DFT results

DFT (r2SCAN) predicts that orthorhombic V2Fe3Al3 (No. 71) has a net magnetization of 0.00 μ_B/atom.
DFT (r2SCAN) gives tetragonal Ni2Pt9Au (No. 123) a largest on-site spin moment (sphere-integrated) of 1.10 Bohr magnetons.
r2SCAN + SOC gives holes in Rb3As (P63/mmc) (remark: The undoped crystal's own electrons and holes change the coefficient by 10 μV/K or more up to 10¹⁹ per cm³ at 300 K, up to 10²⁰ at 600 K and up to 10²¹ at 900 K, and the second set's often at heavier doping and lower temperature too. Those values, of which some even have their sign reversed, hang on the gap, and on giving electrons and holes the same relaxation time. r2SCAN usually makes a gap too narrow. HSE06 gives these bands a gap of 0.39 eV) a thermopower at 600 K for a doping level of 1e+18 cm⁻³ of -146 uV/K, a thermopower at 600 K for a doping level of 1e+19 cm⁻³ of -133 uV/K, a thermopower at 600 K for a doping level of 1e+20 cm⁻³ of 208 uV/K and a thermopower at 600 K for a doping level of 1e+21 cm⁻³ of 185 uV/K.
hybrid DFT (HSE06) gives tetragonal strontium orthogermanate (No. 139) a calculated band gap of 4.54 eV.
DFT (r2SCAN) predicts that cubic Zr4Ir2N (No. 227) has an elastic modulus c11 of 327 GPa, an elastic modulus c12 of 130 GPa and an elastic modulus c44 of 68.5 GPa.
r2SCAN+rVV10 with HSE06 band edges gives P-43m Cu3NbSe4(100) on Fd-3m Ge(100) a valence band discontinuity ΔEv (positive if higher in Cu3NbSe4) of -0.97 eV and a conduction band discontinuity ΔEc (positive if higher in Cu3NbSe4) of 0.51 eV.
r2SCAN+rVV10 gives the (100) face of triclinic Cs4Re6(CN)4S9 (No. 2) (top layer 2 N, then 2 Cs, from the bulk band edges) a CBM depth below vacuum of 2.84 eV.
r2SCAN+U shifted to the HSE06 gap gives monoclinic (NH4)2NaVF6 (No. 12) a refractive index at 589 nm in a direction 43° from the a axis of 1.45, a refractive index n along [010] at λ = 589 nm of 1.48 and a refractive index (589 nm, 10° from c) of 1.49.